Sn3Ta4O16 [I-43m, No. 217] was studied in hybrid DFT (HSE06), where its net magnetisation equals 0.00 μB per formula unit.